DFT results

Al2Sr3N4 in Pnna (temp. 600 K) was studied in DFT-r2SCAN, where its median mean free path (MFP) of heat-conducting phonons equals 3.3 nm, its median phonon group velocity (heat-carrying modes) equals 3.0 km/s and its median τ of heat-carrying phonons equals 1.8 ps.
Within DFT-r2SCAN, β-ZnPrPO (temp. 600 K) is found to have a median mean free path (MFP) of heat-conducting phonons of 37 nm, a median phonon group velocity (heat-carrying modes) of 2.8 km/s and a median τ of heat-carrying phonons of 12 ps.
Within DFT-r2SCAN, IrYSr3O6 in R-3c (temp. 300 K) is found to have a median mean free path (MFP) of heat-conducting phonons of 25 nm, a median phonon group velocity (heat-carrying modes) of 2.9 km/s and a median τ of heat-carrying phonons of 7.4 ps.
Within r2SCAN+rVV10, SnHgCuAgTe4 in I-4 (temp. 300 K) is found to have a median mean free path (MFP) of heat-conducting phonons of 100 nm, a median phonon group velocity (heat-carrying modes) of 1.5 km/s and a median τ of heat-carrying phonons of 61 ps.
Within DFT-r2SCAN, ZnBeS2 in Pna21 (at 300 K) is found to have a median mean free path (MFP) of heat-conducting phonons of 280 nm, a median phonon group velocity (heat-carrying modes) of 3.4 km/s and a median τ of heat-carrying phonons of 72 ps.
kagome SnFe in P6/mmm (temp. 600 K) was studied in DFT-r2SCAN, where its median mean free path (MFP) of heat-conducting phonons equals 8.1 nm, its median phonon group velocity (heat-carrying modes) equals 2.2 km/s and its median τ of heat-carrying phonons equals 3.6 ps.
Within DFT-r2SCAN, GaAsO4 in I4_1md (temp. 600 K) is found to have a median mean free path (MFP) of heat-conducting phonons of 13 nm, a median phonon group velocity (heat-carrying modes) of 4.1 km/s and a median τ of heat-carrying phonons of 2.8 ps.
Ba2PdP2O8 in C2/m (temp. 300 K) was studied in DFT-r2SCAN, where its median mean free path (MFP) of heat-conducting phonons equals 35 nm, its median phonon group velocity (heat-carrying modes) equals 2.5 km/s and its median τ of heat-carrying phonons equals 13 ps.
AgSb5O13 in Cmcm (temp. 300 K) was studied in DFT-r2SCAN, where its median mean free path (MFP) of heat-conducting phonons equals 8.4 nm, its median phonon group velocity (heat-carrying modes) equals 2.3 km/s and its median τ of heat-carrying phonons equals 3.4 ps.
Within r2SCAN+rVV10, GaZn2CuTe4 in I-42m (temp. 600 K) is found to have a median mean free path (MFP) of heat-conducting phonons of 85 nm, a median phonon group velocity (heat-carrying modes) of 2.1 km/s and a median τ of heat-carrying phonons of 40 ps.
Within r2SCAN+rVV10, SnBSe3 in P1 (temp. 600 K) is found to have a median mean free path (MFP) of heat-conducting phonons of 16 nm, a median phonon group velocity (heat-carrying modes) of 1.8 km/s and a median τ of heat-carrying phonons of 8.1 ps.
AgWSbO6 in P-31c (at 600 K) was studied in DFT-r2SCAN, where its median mean free path (MFP) of heat-conducting phonons equals 2.9 nm, its median phonon group velocity (heat-carrying modes) equals 2.2 km/s and its median τ of heat-carrying phonons equals 1.7 ps.
Within DFT-r2SCAN, Zn3Hf3N in Fd-3m (temp. 600 K) is found to have a median mean free path (MFP) of heat-conducting phonons of 16 nm, a median phonon group velocity (heat-carrying modes) of 2.4 km/s and a median τ of heat-carrying phonons of 7.6 ps.
tetragonal CdP2 (temp. 300 K) was studied in DFT-r2SCAN, where its median mean free path (MFP) of heat-conducting phonons equals 320 nm, its median phonon group velocity (heat-carrying modes) equals 2.3 km/s and its median τ of heat-carrying phonons equals 100 ps.
WTe2 in P-6m2 (at 300 K) was studied in r2SCAN+rVV10, where its median mean free path (MFP) of heat-conducting phonons equals 150 nm, its median phonon group velocity (heat-carrying modes) equals 2.2 km/s and its median τ of heat-carrying phonons equals 60 ps.
Within DFT-r2SCAN, rock salt NaF (temp. 300 K) is found to have a median mean free path (MFP) of heat-conducting phonons of 16 nm, a median phonon group velocity (heat-carrying modes) of 3.2 km/s and a median τ of heat-carrying phonons of 4.5 ps.